Calculated properties

tetragonal Ir-Hg-Zn-In compound Ir₂HgZnIn₄ in P4₂/m by HSE -> calculated smallest direct band-gap energy Eg,dir 0.83 eV, density 10.60 g/cm3, formation energy ΔEcp relative to the most competing phases -46 meV atom⁻¹
orthorhombic titanium tin oxide TiSn₃O₈ in Immm by r²SCAN -> phonon free energy at 50 K 71 meV atom⁻¹, phonon free energy at 100 K 70 meV atom⁻¹, phonon free energy at 200 K 63 meV atom⁻¹, phonon free energy at 298 K 49 meV atom⁻¹, phonon free energy at 600 K -30 meV atom⁻¹, phonon free energy at 1000 K -190 meV atom⁻¹